Simulation summary

C9H14CdKN3O10 [No. 2]
functional: r2SCAN+rVV10
electron DOS effective mass: 9.4 m_0
300 K effective density of conduction-band states N_C: 7.3e+20 cm^-3
energy difference between the first and second conduction bands: 0.06 eV
effective hole mass: 31 m_0
m_dh*: 12 m_0
effective DOS N_v (T = 300 K): 1.1e+21 cm^-3

SrCa2As2 [P-3m1], holes
functional: r2SCAN + SOC
thermopower at 900 K for a doping level of 1e+18 cm⁻³: 735 μV K⁻¹
thermopower at 900 K for a doping level of 1e+19 cm⁻³: 537 μV K⁻¹
thermopower at 900 K for a doping level of 1e+20 cm⁻³: 344 μV K⁻¹
thermopower at 900 K for a doping level of 1e+21 cm⁻³: 178 μV K⁻¹

CaBa4Se3S2 [Cm]
functional: HSE06
calculated energy gap: 2.94 eV

Co2GaGe [No. 225], +4.5% (001) biaxial strain
functional: PBEsol
min. optical phonon freq. at Γ (imag. as negative): 127.7 cm⁻¹